Calculated properties

Compound; Functional; Unit cell volume (2 atoms) [Å³]
beta-nickel monoaluminide; WC; 23.72